Calculated properties

With r2SCAN, we obtain for orthorhombic GaNiHo (Pnma) a hull distance of 0.0 meV per atom, a total density of states (TDOS) at EF of 0.56 per eV per atom, a band value of the electronic specific heat coefficient of 3.96 mJ/(mol K²) and a ρ of 9.34 g/cm³.
With PBEsol+DMFT, we obtain for hexagonal ZnV₂N (P6₃/mmc) (on the lattice of Ti2ZnN) a γ of 8.684 mJ/(mol K²).
Calculations on ScZn2In (Cmcm) with r2SCAN yield a hull distance of 56 meV per atom, a cohesive energy of 2.67 eV/atom, a total density of states (TDOS) at EF of 0.44 per eV per atom, a band value of the electronic specific heat coefficient of 4.12 mJ/(mol K²) and a ρ of 6.64 g/cm³.
With PBEsol+DMFT, we obtain for CaRhZn5 (P4/mmm) a γ of 7.763 mJ/(mol K²).
Calculations on monoclinic CuBSe₂ (C2/m) with r2SCAN yield a vibrational entropy at 50 K of 16.8 J/(mol K), a vibrational entropy at 100 K of 44.8 J/(mol K), a vibrational entropy at 200 K of 89.6 J/(mol K), a vibrational entropy at 298 K of 121.6 J/(mol K), a vibrational entropy at 600 K of 184.8 J/(mol K) and a vibrational entropy at 1000 K of 234.0 J/(mol K).
With PBEsol+DMFT, we obtain for the trigonal Al₃NiCo₂ (112̄0) surface (P3m1) (4.0 Å film) a γ of 86.70 mJ/(mol K²).
With r2SCAN, we obtain for tetragonal HfSiS (P4/nmm) a vibrational entropy at 50 K of 4.2 J/(mol K), a vibrational entropy at 100 K of 18.3 J/(mol K), a vibrational entropy at 200 K of 49.8 J/(mol K), a vibrational entropy at 298 K of 74.4 J/(mol K), a vibrational entropy at 600 K of 123.3 J/(mol K) and a vibrational entropy at 1000 K of 160.5 J/(mol K).
With r2SCAN, we obtain for orthorhombic In₃Mg₁₃ (Amm2) a hull distance of 37 meV per atom, a cohesive energy of 1.89 eV/atom, a total density of states (TDOS) at EF of 0.34 per eV per atom, a band value of the electronic specific heat coefficient of 13.0 mJ/(mol K²) and a ρ of 3.02 g/cm³.
With r2SCAN, we obtain for tetragonal Pd₂Rh₄Sc₂B (I4/mmm) a hull distance of 23 meV per atom, a cohesive energy of 5.71 eV/atom, a total density of states (TDOS) at EF of 0.72 per eV per atom, a band value of the electronic specific heat coefficient of 15.21 mJ/(mol K²) and a ρ of 9.34 g/cm³.
With PBEsol+DMFT, we obtain for orthorhombic VSiC₂ (Pmn2₁) a γ of 8.668 mJ/(mol K²).
Calculations on tetragonal Sn₃Co₈Ti₉C₆ (P4/mmm) (double counting: fixed, bands: pbesol, kelvin: 600) with PBEsol+DMFT at 600 K with a fixed double counting yield a magnetic-ion contribution to the states at the poorer edge of the DMFT gap (0 if there is no gap or a wide band sets it) of 0.00 % and an electronic heat capacity coefficient by DMFT of 112 mJ/(mol K²).
With r2SCAN, we obtain for trigonal SnMgN₂ (P3m1) a lowest ω_opt(Γ) (< 0 if imaginary) of 134.2 cm^-1, an average linear thermal expansion coefficient at 300 K of 4.494 ×10⁻⁶ K⁻¹, a CTE perpendicular to c at 300 K of 4.388 ×10⁻⁶ K⁻¹, a linear expansion coefficient α∥c at 300 K of 4.707 ×10⁻⁶ K⁻¹, an overall Grueneisen parameter (T = 300 K) of 0.794 and a Cp (300 K) of 73.72 J/(mol K).